{"formula": "diamond cubic Si", "case": "Sb(Si)-V(Si) pair", "xc": "HSE06", "magnetic moment (q = -2) [μ_B]": 1}
{"formula": "monoclinic Co3Sb5As", "sg": "P2/m", "xc": "r²SCAN", "unscreened plasma frequency [eV]": 2.85, "vF,rms [×10⁵ m/s]": 4.56, "bulk resistivity × electron mean free path [×10⁻¹⁶ Ω m²]": 28.1, "ωp,min [eV]": 1.68, "maximum plasma energy ħω_p [eV]": 4.28, "ρλ product along the best axis [×10⁻¹⁶ Ω m²]": 12.4}
{"formula": "orthorhombic YFeGa2", "sg": "Cmmm", "xc": "r²SCAN", "net magnetization [μB per atom]": 0.00}
{"formula": "wurtz-stannite Cu2HgSiS4(010) with a fcc Pd(111) overlayer", "xc": "r2SCAN+rVV10", "remark": "this method failed a lab check: work of separation", "work per unit area to separate the interface into two free surfaces [J m⁻²]": 1.50}
{"formula": "tetragonal YRu2Si2(101) surface", "sg": "I4/mmm", "case": "Si-terminated, with Ru beneath", "xc": "r²SCAN", "outward relaxation of surface Si atoms relative to the slab center [Å]": -0.04}
{"formula": "tetragonal MgRh2IrB", "sg": "P4/mmm", "xc": "r²SCAN", "average QTAIM charge of Mg [e]": 1.64, "average QTAIM charge of Rh [e]": -0.43, "average QTAIM charge of Ir [e]": -0.81, "average QTAIM charge of B [e]": 0.03}
{"formula": "orthorhombic ordered MgTe0.75S0.25", "sg": "Pmm2", "xc": "r2SCAN+rVV10", "calculated direct-gap volume deformation potential aV [eV]": -0.78, "B [GPa]": 42.5}
{"formula": "cubic Au3TaTe4", "sg": "P-43m", "xc": "r2SCAN+rVV10", "tellurium 5p occupation number per atom": 4.3, "tellurium 5p band centre (filled states only, valence band top at zero) [eV]": -3.29}
{"formula": "orthorhombic CaLa3Ru", "sg": "Pmmm", "xc": "r²SCAN", "Ca 3d contribution to N(EF) in states per eV per Ca atom": 0.57, "La 5d contribution to N(EF) in states per eV per La atom": 1.10, "La 4f contribution to N(EF) in states per eV per La atom": 0.089, "Ru 4d contribution to N(EF) in states per eV per Ru atom": 0.24}
{"formula": "Fd-3m MgAl2O4(111) on I41/amd LuPO4(110)", "xc": "r2SCAN+rVV10", "work per unit area to separate the interface into two free surfaces [J m⁻²]": 1.73, "minimum distance across the interface d_min [Å]": 1.80, "interface dipole [eV]": -1.28}
{"formula": "tetragonal HfPd9Sn2", "sg": "P4/mmm", "xc": "r²SCAN", "tin 5p occupation number per atom": 2.4, "centroid of the occupied Sn 5p PDOS (EF = 0) [eV]": -4.41}
{"formula": "SrAg2Al", "sg": "P63/mmc", "xc": "r²SCAN", "visible light transmission (VLT) through a 10 nm film [%]": 48, "spectral width of the hyperbolic regime [eV]": 0.16, "⟨ε2^inter⟩ (800–2500 nm)": 12}
{"formula": "trigonal Sr3MgTa2O9", "sg": "P-3m1", "case": "electron transport", "xc": "r2SCAN with spin–orbit coupling", "S (300 K, doping 1e+18 cm⁻³) [uV/K]": -455, "S (300 K, doping 1e+19 cm⁻³) [uV/K]": -262, "S (300 K, doping 1e+20 cm⁻³) [uV/K]": -112, "S (300 K, doping 1e+21 cm⁻³) [uV/K]": -58}
{"formula": "rhombohedral AlS", "sg": "R-3m", "xc": "r2SCAN+rVV10", "second-order elastic constant C11 [GPa]": 114, "second-order elastic constant C12 [GPa]": 34.1, "second-order elastic constant C13 [GPa]": 10.4, "second-order elastic constant C33 [GPa]": 35.9, "second-order elastic constant C44 [GPa]": 9.5, "second-order elastic constant C14 [GPa]": 0.9}
{"formula": "rhombohedral BaSc2O(BO3)2", "sg": "R32", "xc": "r²SCAN", "remark": "signs depend on the cell's orientation", "piezoelectric constant e11 [C/m2]": 0.29, "piezoelectric constant e14 [C/m2]": -0.09}
{"formula": "orthorhombic RbPt3", "sg": "Pmmn", "xc": "r²SCAN", "calculated SOC-corrected band gap [eV]": 0.00}
{"formula": "rhombohedral ordered Mg0.5Cd0.5Te", "sg": "R3m", "xc": "r²SCAN", "temperature coefficient of the band gap at 300 K [meV/K]": -0.61, "band gap ZPR [meV]": -73, "Eg(300 K) − Eg(static lattice) [meV]": -218, "ΔEg (0 K → 300 K) [meV]": -145, "mean optical dielectric constant": 6.10}
{"formula": "monolayer PtS2 on Sb(01-12)", "xc": "r2SCAN+rVV10 with HSE06 band edges", "remark": "this method failed a lab check: a barrier's change between two contacts, against spectra", "n-type Schottky barrier [eV]": 0.625, "p-type Schottky barrier [eV]": 2.026}
{"formula": "monoclinic Zn5Ga4Al2", "sg": "C2/m", "xc": "r²SCAN", "average QTAIM charge of Zn [e]": -0.13, "average QTAIM charge of Ga [e]": -0.18, "average QTAIM charge of Al [e]": 0.68}
{"formula": "rhombohedral InGeSb2", "sg": "R-3m", "case": "on the lattice of InSnSb2", "xc": "HISS", "remark": "without LO-TO splitting", "highest Γ-point phonon frequency [cm⁻¹]": 116}
{"formula": "monazite-type CaSO4", "xc": "r2SCAN+rVV10", "work of adhesion to Ag(111) (r2SCAN+rVV10) [J m⁻²]": 0.38, "interface energy with Ag(111) (r2SCAN+rVV10) [J m⁻²]": 1.31, "ratio of work of adhesion to work of cohesion for the interface with Ag(111) (DFT, r2SCAN+rVV10)": 0.16}
{"formula": "MoCo2Ru", "sg": "Pmm2", "xc": "r²SCAN", "D(EF) [per eV per atom]": 0.77}
{"formula": "orthorhombic TiCo(001) surface", "sg": "Cmcm", "case": "4.0 Å film", "xc": "HSE12", "calculated energy band gap [eV]": 0.00, "experiment": "bulk TiCo (Pm-3m): band gap = 0 eV (a metal, no gap)"}
{"formula": "YSc3", "sg": "P63/mmc", "xc": "r²SCAN", "magnetization [T]": 0.30, "P(EF) [%]": -7}
{"formula": "tetragonal GaGeMoO6", "sg": "P42nm", "case": "at 300 K", "xc": "r2SCAN+U", "median MFP of heat-carrying phonons [nm]": 53, "median group velocity vg of the heat carriers [km s⁻¹]": 4.1, "median heat-carrier lifetime [ps]": 9.9}
{"formula": "cubic MnH2", "sg": "Fm-3m", "xc": "PBEsol+SOC", "DOS within ~0.4 eV of EF [states/eV per atom]": 0.394, "largest single-site spin moment (m_max) [μ_B]": 2.463, "magnitude of the largest atomic orbital magnetic moment [μ_B]": 0.015}
{"formula": "MnCo4Ga5", "sg": "P4/mmm", "xc": "r²SCAN", "net magnetization [μB per atom]": 0.00}
{"formula": "β-Ga1.25Al0.75O3/β-Al0.25In0.25Ga1.5O3, strained to β-Ga2O3 (010)", "xc": "a dielectric-dependent hybrid with spin–orbit coupling", "remark": "this method failed a lab check: barrier for holes", "Ev(β-Ga1.25Al0.75O3) - Ev(β-Al0.25In0.25Ga1.5O3) [eV]": -0.008}
{"formula": "KYbSiS4", "sg": "P21", "xc": "r²SCAN", "G-modulus [GPa]": 16.1, "Young modulus [GPa]": 40.3, "ν": 0.25, "crystal density [g/cm^3]": 3.54, "B [GPa]": 25.2, "universal anisotropy factor AU": 1.2, "experiment": "KYbSiS4 (monoclinic): density = 3.621 g/cm³ (single crystal, calculated from X-ray cell, X-ray diffraction)"}
{"formula": "orthorhombic Yb2PdGe6", "sg": "Amm2", "xc": "r²SCAN", "imaginary part of the dielectric constant due to interband transitions at 0.5 eV": 100, "imaginary part of the dielectric constant due to interband transitions at 0.75 eV": 69, "imaginary part of the dielectric constant due to interband transitions at 1 eV": 37, "imaginary part of the dielectric constant due to interband transitions at 1.25 eV": 30, "imaginary part of the dielectric constant due to interband transitions at 1.5 eV": 24, "imaginary part of the dielectric constant due to interband transitions at 2 eV": 18}
{"formula": "Sb3Ag on amorphous ZrO2", "xc": "r²SCAN", "remark": "a learned potential made the glass", "separated-electrode WF [eV]": 4.422, "unrelaxed interfacial separation energy per unit area [J m⁻²]": 0.342}
{"formula": "Ca2PtSi3", "sg": "P6/mmm", "xc": "r²SCAN", "imaginary part of the dielectric constant due to interband transitions at 3 eV": 13, "imaginary part of the dielectric constant due to interband transitions at 5 eV": 5.5}